Formula, Space group, System, Functional, Remark, Result
BrFILa, No. 160, -, HSE06+D3, -, density 5.085 g/cm³; mean distance to the nearest neighbour 2.834 Å; lattice constant a 4.246 Å; lattice constant c 22.88 Å; mean distance from the La site to its 3 nearest neighbours 2.452 Å
Na3OS3V, No. 36, -, r2SCAN meta-GGA, signs depend on the cell's orientation, electrons' part of the Pockels coefficient (r51) -1.94 pm/V; electrons' part of the Pockels coefficient (r42) -1.29 pm/V; electrons' part of the Pockels coefficient (r13) -1.50 pm/V; electrons' part of the Pockels coefficient (r33) 0.86 pm/V; electrons' part of the Pockels coefficient (r23) -1.00 pm/V
Fe7OsPt8, No. 139, -, r2SCAN meta-GGA, -, bulk modulus 225 GPa
Hf2MoO6, No. 2, "double counting: fixed, bands: pbesol, kelvin: 600", PBEsol+DMFT at 600 K with a fixed double counting, -, "magnetic ions' share of the states at the poorer edge of the gap by DMFT, taken as 0 if there is no gap or a wide band sets it 74 %"
Li2O6PoPt, No. 34, -, r2SCAN meta-GGA, -, field gradient Vzz (Po) 10.4 ×10²¹ V/m²; field gradient's asymmetry (Po) 0.71
wurtz-stannite Cu2MgS4Si, -, Co incorporated on the Mg sublattice, DD-RSH-CAM, -, transition level above valence band (+1/0) 0.50 eV; transition level below conduction band (+1/0) 3.33 eV; transition level above valence band (0/-1) 3.66 eV; transition level below conduction band (0/-1) 0.17 eV
K4Na3AgCl8, R-3m, -, r2SCAN+rVV10, -, electron effective mass 0.45 m_e
Cs2MnO4, No. 9, -, r2SCAN+U shifted to the HSE06 gap, -, refractive index at long wavelengths 1.85; electronic permittivity 3.44; refractive index at 589 nm 2.18; birefringence at long wavelengths 0.027; birefringence at 589 nm 0.309; onset of direct absorption at 1 per μm 2.11 eV
breyite (CaSiO3), P-1, "Ca vacancy, site 2i at 0.41 0.77 0.35", r2SCAN with HSE06 band edges, -, emission width at 300 K (electron capture at charge -1) 0.82 eV
ZrPt5, Cmmm, -, r2SCAN meta-GGA, -, formation energy -0.76 eV/atom
C16H11N2OP, No. 2, -, r2SCAN+rVV10, -, energy above hull 241 meV/atom; cohesive energy 5.36 eV/atom; density 1.50 g/cm³
Ge3In8Sr3, No. 71, -, r2SCAN meta-GGA, -, interband ε2 (0.5 eV) 96; interband ε2 (0.75 eV) 69; interband ε2 (1 eV) 49; interband ε2 (1.25 eV) 41; interband ε2 (1.5 eV) 33; interband ε2 (2 eV) 26